compound & space group & functional & result \\
\hline
AlCo5B4 & No. 47 & r2SCAN & unit-cell volume 87.40 Å³; number of formula units Z 1 \\
Cu2GeSn3O6 & Cm & MACE-MPA-0 (machine-learned potential) & cell volume V (24 atoms) 395.2 Å³ \\